a-Ge0.05Sb0.27Se0.18S0.5 | r2SCAN+rVV10 (remark: a learned potential made the glass; this method failed its lab check; its conductivities tend to be low) | κ_AF at 300 K 0.173 W/(m·K) | thermal diffusivity a (T = 300 K) 0.125 mm²/s
AgCuIn2Sn2S8 (Imm2, No. 44), holes | r2SCAN+SOC (remark: The undoped crystal's own electrons and holes change the coefficient by 10 μV/K or more up to 10¹⁸ per cm³ at 600 K and up to 10¹⁹ at 900 K, and the second set's often at heavier doping and lower temperature too. Those values, of which some even have their sign reversed, hang on the gap, and on giving electrons and holes the same relaxation time. r2SCAN usually makes a gap too narrow. HSE06 gives these bands a gap of 1.38 eV) | Seebeck coefficient at 300 K and a carrier concentration of 1e+18 cm⁻³ 730 uV/K | Seebeck coefficient at 300 K and a carrier concentration of 1e+19 cm⁻³ 532 uV/K | Seebeck coefficient at 300 K and a carrier concentration of 1e+20 cm⁻³ 334 uV/K | Seebeck coefficient at 300 K and a carrier concentration of 1e+21 cm⁻³ 140 uV/K